First-principles data

Q: What does r²SCAN+rVV10 give for Na2SnO3 [C2/c]?
A: The total spin moment is 0.00 μB per formula unit.

Task: estimate the GGA-PBE result for Ba2XeO6 [P-3m1].
Answer: total spin moment 0.00 μB/formula unit

Task: estimate the HSEsol result for Ce3Al [P63/mmc].
Answer: total spin moment per formula unit 4.14 μB

Task: estimate the r2SCAN meta-GGA result for ScBe3As3 [P63/mmc].
Answer: magnetic moment 0.00 μB per formula unit

Task: estimate the r2SCAN meta-GGA result for AgMgPdF6 [C2/c].
Answer: magnetic moment 0.00 μB/formula unit

Q: What does r2SCAN meta-GGA give for Mg5RhPd5Pb [P4/mmm]?
A: The magnetic moment is 0.00 μB/formula unit.

Task: estimate the MS1 result for Y2MnNi4Sb3 [P-4m2] (remark: another spin order may be lower).
Answer: magnetic moment per formula unit 4.13 μB

Q: What does GGA-PBEsol give for CdMnTe2 [Cm]?
A: The total magnetic moment is 0.00 μB per formula unit.

Q: What does HSE06 hybrid DFT give for Sr3Lu8ZnO16 [Pm]?
A: The magnetic moment is 0.00 μB per formula unit.

Q: What does r²SCAN+U give for bixbyite Ti2O3 [Ia-3]?
A: The net magnetic moment is 2.0 μB/formula unit.

Task: estimate the r2SCAN meta-GGA result for Tl2MoO6 [C2/c].
Answer: net magnetic moment per f.u. 0.00 Bohr magnetons

Task: estimate the r2SCAN meta-GGA result for AlSbO4 [Cmmm].
Answer: net magnetic moment 0.00 μB/formula unit

Task: estimate the r²SCAN-L result for Ag2MnPbSe4 [I-42m] (remark: another spin order may be lower).
Answer: net magnetic moment 3.81 μB/formula unit

Task: estimate the r2SCAN meta-GGA result for RuCu2AlSi [Cmcm].
Answer: magnetic moment 0.00 μB/formula unit

Q: What does r²SCAN+rVV10 give for LiSrBr3 [Pnma]?
A: The total magnetic moment per formula unit is 0.00 μB.

Task: estimate the r2SCAN meta-GGA result for Sc3Ge2N4 [P-3m1].
Answer: net moment 0.00 μB/formula unit

Q: What does DFT-LDA give for Th7Hg3 [P63mc]?
A: The magnetic moment is 0.00 μB per formula unit.

Task: estimate the r²SCAN+U result for BaMn(PO4)2 [C2/m].
Answer: total magnetic moment per formula unit 0.00 μB

Task: estimate the GGA-PBEsol result for Mn4Hg2SeTe5 [Cm] (remark: another spin order may be lower).
Answer: total magnetization 19.76 μB per formula unit

Q: What does r²SCAN+U give for MgMn3O4 [P63mc]?
A: The total magnetization is 0.00 μB per formula unit.

Task: estimate the r2SCAN meta-GGA result for BiU3N4 [P4/mmm].
Answer: net magnetic moment 1.01 μB per formula unit

Task: estimate the r2SCAN meta-GGA result for NbCu3Po4 [P-43m].
Answer: net moment per formula unit 0.00 μB

Q: What does r2SCAN meta-GGA give for YScSn [I4/mmm]?
A: The magnetic moment is 0.89 μB/formula unit.

Q: What does GGA-PBE give for KBaBi2O6 [Fm-3m]?
A: The total magnetic moment is 0.00 μB per formula unit.